Calculated properties

Q: What does DFT-PBEsol give for O6RuSrTe [P312, no. 149] (under 5 GPa pressure)?
A: The lowest zone-center optical phonon frequency (negative if imaginary) is 134.7 cm⁻¹.

Task: estimate the SevenNet-l3i5 (machine-learned potential) result for AsCoTi [Pnma, no. 62].
Answer: lowest zone-center optical phonon frequency (negative if imaginary) 96.49 cm⁻¹

Task: estimate the HSE06+D3(BJ) result for NbHfS4 [P-6m2].
Answer: lowest zone-center optical phonon frequency (negative if imaginary) 27.22 cm⁻¹

Task: estimate the DFT-PBEsol result for GePdPt [F-43m, no. 216].
Answer: lowest zone-center optical phonon frequency (negative if imaginary) 157.9 cm⁻¹

Q: What does PET-OMat-S (machine-learned potential) give for IrNiSi2 [Pmm2, no. 25]?
A: The lowest zone-center optical phonon frequency (negative if imaginary) is 116.9 cm⁻¹.

Q: What does DFT-PBEsol give for O6Sc2Sr3 [I4/mmm, no. 139] ((001) biaxial strain, ε_∥ = +2.4%, ε_⊥ = 0)?
A: The lowest zone-center optical phonon frequency (negative if imaginary) is 40.29 cm⁻¹, the average high-frequency dielectric constant is 4.056, the static refractive index n(0) averaged over directions is 2.014 and the signed birefringence (n_ε − n_ω) is -0.011.

Task: estimate the DFT-HSE06 result for GaRuSc2 [P4/mmm, no. 123] (under 1.5 GPa pressure).
Answer: lowest zone-center optical phonon frequency (negative if imaginary) 138.5 cm⁻¹

Task: estimate the rev-vdW-DF2 result for Ru3W [P4/mmm, no. 123].
Answer: lowest zone-center optical phonon frequency (negative if imaginary) 101.2 cm⁻¹

Q: What does DFT-HSE06 give for Sr5Te3SSe [Cm]?
A: The lowest zone-center optical phonon frequency (negative if imaginary) is 54.45 cm⁻¹.

Task: estimate the DFT-r2SCAN result for AuCu [Pmma, no. 51].
Answer: lowest zone-center optical phonon frequency (negative if imaginary) 49.27 cm⁻¹

Q: What does PET-OMAD-S (machine-learned potential) give for W2Mo4RuCu [Pmmm]?
A: The lowest zone-center optical phonon frequency (negative if imaginary) is 90.18 cm⁻¹.

Task: estimate the MACE-MPA-0 (machine-learned potential) result for MgCdCu2Te4 [I-4m2].
Answer: lowest zone-center optical phonon frequency (negative if imaginary) -28.41 cm⁻¹

Q: What does DFT-r2SCAN give for Ni2P2Zr [I4/mmm, no. 139] ((100) in-plane biaxial strain of +1%)?
A: The lowest zone-center optical phonon frequency (negative if imaginary) is 143.2 cm⁻¹.

Q: What does DFT-PBEsol give for GeIrTi [P-6m2, no. 187] (under uniaxial strain of +1.5% in the [0001] direction)?
A: The lowest zone-center optical phonon frequency (negative if imaginary) is 105.9 cm⁻¹.

Task: estimate the MACE-MPA-0 (machine-learned potential) result for Cd3Hg2MgTe6 [P3m1, no. 156] (under uniaxial strain of +3.6% in the [1-100] direction).
Answer: lowest zone-center optical phonon frequency (negative if imaginary) 16.66 cm⁻¹

Task: estimate the PET-MAD-S 1.6 (machine-learned potential) result for AlB2-type tantalum diboride ((10-10) biaxial strain, ε_∥ = +2.4%, ε_⊥ = 0).
Answer: lowest zone-center optical phonon frequency (negative if imaginary) 380.3 cm⁻¹

Task: estimate the PET-OMat-S (machine-learned potential) result for ordered ZnS0.6Te0.4 [C2, no. 5] (uniaxial strain ∥ [010]: +3%, transverse dimensions constant).
Answer: lowest zone-center optical phonon frequency (negative if imaginary) 69.42 cm⁻¹

Q: What does DFT-HSE06 give for AsCdSbSr2 [Cmc2_1, no. 36]?
A: The lowest zone-center optical phonon frequency (negative if imaginary) is 51.90 cm⁻¹.

Task: estimate the PET-OMat-S (machine-learned potential) result for NY2 [R-3m, no. 166].
Answer: lowest zone-center optical phonon frequency (negative if imaginary) 130.0 cm⁻¹

Q: What does DFT-HSE06 give for Nb6InBi [Pm-3]?
A: The lowest zone-center optical phonon frequency (negative if imaginary) is -111.8 cm⁻¹.

Q: What does rVV10 give for B2InN2P [P3m1, no. 156]?
A: The lowest zone-center optical phonon frequency (negative if imaginary) is -68.61 cm⁻¹.

Task: estimate the DFT-r2SCAN result for AlHfIrRu [F-43m, no. 216] (uniaxial strain ∥ [111]: +2%, transverse dimensions constant).
Answer: lowest zone-center optical phonon frequency (negative if imaginary) 163.5 cm⁻¹

Task: estimate the DFT-r2SCAN result for CrPt4 [I4/m, no. 87] (remark: not the ground state).
Answer: lowest zone-center optical phonon frequency (negative if imaginary) 76.84 cm⁻¹

Task: estimate the rVV10 result for Br (elemental bromine) [R-3m, no. 166].
Answer: lowest zone-center optical phonon frequency (negative if imaginary) -42.03 cm⁻¹